Simulation summary

Sn₃As₄ [P4̄3m, cubic] by r²SCAN with spin–orbit coupling (remark: The undoped crystal's own electrons and holes change the coefficient by 10 μV/K or more up to 10¹⁹ per cm³ at 900 K, and the second set's often at heavier doping and lower temperature too. Those values hang on the gap, and on giving electrons and holes the same relaxation time. r2SCAN usually makes a gap too narrow. HSE06 gives these bands a gap of 1.09 eV) => thermopower S (undoped, T = 600 K) -258 μV/K, thermopower S (undoped, T = 900 K) -170 μV/K
MoS₂ [P6̄m2, hexagonal] by HSE06 with spin–orbit coupling => thermopower S (undoped, T = 900 K) -164 μV/K
Ca₃Al₂Si₂ [Immm, orthorhombic] by HSE06 with spin–orbit coupling => thermopower S (undoped, T = 300 K) 0 μV/K, thermopower S (undoped, T = 600 K) -1 μV/K, thermopower S (undoped, T = 900 K) -2 μV/K
Ge₅Te₄S [Imm2, orthorhombic] by r²SCAN with spin–orbit coupling (remark: The undoped crystal's own electrons and holes change the coefficient by 10 μV/K or more up to 10¹⁹ per cm³ at 600 K and up to 10¹⁹ at 900 K, and the second set's often at heavier doping and lower temperature too. Those values hang on the gap, and on giving electrons and holes the same relaxation time. r2SCAN usually makes a gap too narrow. HSE06 gives these bands a gap of 0.47 eV) => S_c (undoped, 300 K) 263 μV/K, S_c (undoped, 600 K) 119 μV/K, S_c (undoped, 900 K) 41 μV/K
MgZn₂N₂ [P3̄m1, trigonal] by r²SCAN with spin–orbit coupling (remark: The undoped crystal's own electrons and holes change the coefficient by 10 μV/K or more up to 10¹⁸ per cm³ at 600 K and up to 10¹⁹ at 900 K, and the second set's often at heavier doping and lower temperature too. Those values, of which some even have their sign reversed, hang on the gap, and on giving electrons and holes the same relaxation time. r2SCAN usually makes a gap too narrow. HSE06 gives these bands a gap of 1.45 eV) => thermopower S (undoped, T = 600 K) -442 μV/K, thermopower S (undoped, T = 900 K) -287 μV/K
Bi₃ScS₆ [P2₁/m, monoclinic] by HSE06 with spin–orbit coupling => thermopower S (undoped, T = 600 K) -260 μV/K, thermopower S (undoped, T = 900 K) -173 μV/K
Ca₂MgBi₂ [Cmc2₁, orthorhombic] by r²SCAN with spin–orbit coupling (remark: The undoped crystal's own electrons and holes change the coefficient by 10 μV/K or more up to 10¹⁸ per cm³ at 300 K, up to 10¹⁹ at 600 K and up to 10¹⁹ at 900 K, and the second set's often at heavier doping and lower temperature too. Those values, of which some even have their sign reversed, hang on the gap, and on giving electrons and holes the same relaxation time. r2SCAN usually makes a gap too narrow. HSE06 gives these bands a gap of 0.20 eV) => a-axis Seebeck coefficient α_a (undoped, T = 300 K) -316 μV/K, a-axis Seebeck coefficient α_a (undoped, T = 600 K) -228 μV/K, a-axis Seebeck coefficient α_a (undoped, T = 900 K) -186 μV/K, undoped b-axis Seebeck coefficient at 300 K 222 μV/K, undoped b-axis Seebeck coefficient at 600 K 132 μV/K, undoped b-axis Seebeck coefficient at 900 K 107 μV/K
Sc₂Te₃ [P2₁/m, monoclinic] by r²SCAN with spin–orbit coupling (remark: The undoped crystal's own electrons and holes change the coefficient by 10 μV/K or more up to 10¹⁸ per cm³ at 300 K, up to 10¹⁹ at 600 K and up to 10²⁰ at 900 K, and the second set's often at heavier doping and lower temperature too. Those values hang on the gap, and on giving electrons and holes the same relaxation time. r2SCAN usually makes a gap too narrow. HSE06 gives these bands a gap of 0.56 eV) => thermopower S (undoped, T = 300 K) 117 μV/K, thermopower S (undoped, T = 600 K) 60 μV/K, thermopower S (undoped, T = 900 K) 49 μV/K
AgMgInSe₃ [Cm, monoclinic] by r²SCAN with spin–orbit coupling (remark: The undoped crystal's own electrons and holes change the coefficient by 10 μV/K or more up to 10¹⁸ per cm³ at 600 K and up to 10¹⁹ at 900 K, and the second set's often at heavier doping and lower temperature too. Those values hang on the gap, and on giving electrons and holes the same relaxation time. r2SCAN usually makes a gap too narrow. HSE06 gives these bands a gap of 1.21 eV) => thermoelectric power of the undoped crystal along its lowest-resistivity direction at 600 K -140 μV/K, thermoelectric power of the undoped crystal along its lowest-resistivity direction at 900 K -72 μV/K, undoped Seebeck coefficient along the second-best conducting direction at 600 K -547 μV/K, undoped Seebeck coefficient along the second-best conducting direction at 900 K -386 μV/K, S (undoped, third-best conducting axis, 600 K) -595 μV/K, S (undoped, third-best conducting axis, 900 K) -416 μV/K
CuAlGeTe₄ [I4̄, tetragonal] by HSE06 with spin–orbit coupling => a-axis Seebeck coefficient α_a (undoped, T = 300 K) 226 μV/K, a-axis Seebeck coefficient α_a (undoped, T = 600 K) 67 μV/K, a-axis Seebeck coefficient α_a (undoped, T = 900 K) 51 μV/K, S_c (undoped, 300 K) -288 μV/K, S_c (undoped, 600 K) -138 μV/K, S_c (undoped, 900 K) -74 μV/K
K₄P₃ [Cmcm, orthorhombic] by HSE06 with spin–orbit coupling => a-axis Seebeck coefficient α_a (undoped, T = 300 K) -3 μV/K, a-axis Seebeck coefficient α_a (undoped, T = 600 K) -7 μV/K, a-axis Seebeck coefficient α_a (undoped, T = 900 K) -10 μV/K
CuPtGaO₄ [Imma, orthorhombic] by r²SCAN with spin–orbit coupling (remark: The undoped crystal's own electrons and holes change the coefficient by 10 μV/K or more up to 10¹⁹ per cm³ at 600 K and up to 10²⁰ at 900 K, and the second set's often at heavier doping and lower temperature too. Those values, of which some even have their sign reversed, hang on the gap, and on giving electrons and holes the same relaxation time. r2SCAN usually makes a gap too narrow. HSE06 gives these bands a gap of 1.43 eV; The holes are so heavy that they may hop rather than move in bands, which the calculation assumes) => thermopower S (undoped, T = 300 K) -634 μV/K, thermopower S (undoped, T = 600 K) -376 μV/K, thermopower S (undoped, T = 900 K) -306 μV/K
Cu₃AsSe₃S [Cm, monoclinic] by r²SCAN with spin–orbit coupling (remark: The undoped crystal's own electrons and holes change the coefficient by 10 μV/K or more up to 10²¹ per cm³ at 300 K, up to 10²¹ at 600 K and up to 10²¹ at 900 K, and the second set's often at heavier doping and lower temperature too. Those values hang on the overlap, and on giving electrons and holes the same relaxation time. r2SCAN can close a real gap. HSE06 gives these bands no gap) => thermopower S (undoped, T = 300 K) 26 μV/K, thermopower S (undoped, T = 600 K) 40 μV/K, thermopower S (undoped, T = 900 K) 47 μV/K
SrIn [Fdd2, orthorhombic] by r²SCAN with spin–orbit coupling (remark: The undoped crystal's own electrons and holes change the coefficient by 10 μV/K or more up to 10²⁰ per cm³ at 300 K, up to 10²¹ at 600 K and up to 10²¹ at 900 K, and the second set's often at heavier doping and lower temperature too. Those values, of which some even have their sign reversed, hang on the overlap, and on giving electrons and holes the same relaxation time. r2SCAN can close a real gap. HSE06 gives these bands no gap) => thermopower S (undoped, T = 300 K) -39 μV/K, thermopower S (undoped, T = 600 K) -65 μV/K, thermopower S (undoped, T = 900 K) -70 μV/K
BaAg₂TiS₄ [I222, orthorhombic] by r²SCAN with spin–orbit coupling (remark: The undoped crystal's own electrons and holes change the coefficient by 10 μV/K or more up to 10¹⁸ per cm³ at 600 K and up to 10¹⁹ at 900 K, and the second set's often at heavier doping and lower temperature too. Those values hang on the gap, and on giving electrons and holes the same relaxation time. r2SCAN usually makes a gap too narrow. HSE06 gives these bands a gap of 1.25 eV) => a-axis Seebeck coefficient α_a (undoped, T = 300 K) 733 μV/K, a-axis Seebeck coefficient α_a (undoped, T = 600 K) 386 μV/K, a-axis Seebeck coefficient α_a (undoped, T = 900 K) 275 μV/K, undoped b-axis Seebeck coefficient at 300 K 730 μV/K, undoped b-axis Seebeck coefficient at 600 K 388 μV/K, undoped b-axis Seebeck coefficient at 900 K 283 μV/K
CdZn₄Te₄S [Imm2, orthorhombic] by r²SCAN with spin–orbit coupling => thermopower S (undoped, T = 900 K) -476 μV/K
TlTbTe₂ [R3̄m, rhombohedral] by hybrid DFT (HSE06) => thermopower S (undoped, T = 600 K) 275 μV/K, thermopower S (undoped, T = 900 K) 166 μV/K
Bi₂Ge₃Te₆ [R3̄m, rhombohedral] by HSE06 with spin–orbit coupling => thermopower S (undoped, T = 300 K) 204 μV/K
AgBi₂S₃Cl [P2₁/m, monoclinic] by r²SCAN with spin–orbit coupling (remark: The undoped crystal's own electrons and holes change the coefficient by 10 μV/K or more up to 10¹⁸ per cm³ at 600 K and up to 10¹⁹ at 900 K, and the second set's often at heavier doping and lower temperature too. Those values hang on the gap, and on giving electrons and holes the same relaxation time. r2SCAN usually makes a gap too narrow. HSE06 gives these bands a gap of 1.16 eV) => thermopower S (undoped, T = 600 K) 33 μV/K, thermopower S (undoped, T = 900 K) 90 μV/K
CaGe2 [P63mc] by r²SCAN with spin–orbit coupling (remark: The undoped crystal's own electrons and holes change the coefficient by 10 μV/K or more up to 10²⁰ per cm³ at 300 K, up to 10²⁰ at 600 K and up to 10²⁰ at 900 K, and the second set's often at heavier doping and lower temperature too. Those values, of which some even have their sign reversed, hang on the overlap, and on giving electrons and holes the same relaxation time. r2SCAN can close a real gap. HSE06 gives these bands no gap) => thermopower S (undoped, T = 300 K) -42 μV/K, thermopower S (undoped, T = 600 K) -67 μV/K, thermopower S (undoped, T = 900 K) -78 μV/K
RbSb₂ [C2/m, monoclinic] by HSE06 with spin–orbit coupling => thermopower S (undoped, T = 600 K) -226 μV/K, thermopower S (undoped, T = 900 K) -160 μV/K
Ba₂GeP₂ [P2₁/c, monoclinic] by r²SCAN with spin–orbit coupling (remark: The undoped crystal's own electrons and holes change the coefficient by 10 μV/K or more up to 10¹⁸ per cm³ at 600 K and up to 10¹⁹ at 900 K, and the second set's often at heavier doping and lower temperature too. Those values, of which some even have their sign reversed, hang on the gap, and on giving electrons and holes the same relaxation time. r2SCAN usually makes a gap too narrow. HSE06 gives these bands a gap of 0.94 eV) => thermopower S (undoped, T = 600 K) -276 μV/K, thermopower S (undoped, T = 900 K) -223 μV/K
Ba5Cd2Sb4O2 [C2/m] by HSE06 with spin–orbit coupling => thermopower S (undoped, T = 300 K) -62 μV/K, thermopower S (undoped, T = 600 K) -114 μV/K, thermopower S (undoped, T = 900 K) -123 μV/K
AgCdGaTe₃ [Cm, monoclinic] by r²SCAN with spin–orbit coupling (remark: The undoped crystal's own electrons and holes change the coefficient by 10 μV/K or more up to 10¹⁹ per cm³ at 600 K and up to 10¹⁹ at 900 K, and the second set's often at heavier doping and lower temperature too. Those values, of which some even have their sign reversed, hang on the gap, and on giving electrons and holes the same relaxation time. r2SCAN usually makes a gap too narrow. HSE06 gives these bands a gap of 0.61 eV) => S (undoped, third-best conducting axis, 300 K) -426 μV/K, S (undoped, third-best conducting axis, 600 K) -279 μV/K, S (undoped, third-best conducting axis, 900 K) -245 μV/K